Cd₃MgSeTe₃ (P3m1) | M06-SX | volume: 32.9 Å3/atom